Computed values

the trigonal Hf1 N3 Nb1 Ti1 (11-20) surface in P3m1, no. 156 (9.3 Å thin film) was studied in DFT (PBEsol), where its surface energy per unit area equals 2.7 J/m2.
Within DFT (r2SCAN), the tetragonal Ni2 Sn1 Zr2 (201) surface in P4/mbm, no. 127 (top layer Ni, then Zr) is found to have a surface energy per unit area of 1.6 J/m2.
Within r²SCAN+rVV10, the tetragonal Ge1 In2 Te1 (001) surface in I-42d, no. 122 is found to have a surface energy per unit area of 0.7 J/m2.
the tetragonal Fe1 Pd6 Ta1 (113) surface in P4/mmm, no. 123 was studied in DFT (r2SCAN), where its surface energy per unit area equals 1.8 J/m2.